Calculated properties

With r²SCAN+U+rVV10, we obtain for InVI4 [C2/m, No. 12] an energy above hull of 52 meV/atom, a states at Fermi level of 0.25 per eV per atom, an unenhanced Sommerfeld coefficient of 3.48 mJ/(mol K²), a density of 5.24 g/cm³ and a formation energy with spin-orbit coupling of -0.614 eV/atom. With r²SCAN+rVV10, we obtain for holmium tritelluride (HoTe3) [Cmcm, No. 63] (remark: 4f levels left out) an energy above hull of 0.0 meV/atom, a states at Fermi level of 0.20 per eV per atom, an unenhanced Sommerfeld coefficient of 1.92 mJ/(mol K²), a density of 7.69 g/cm³ and a formation energy with spin-orbit coupling of -1.051 eV/atom.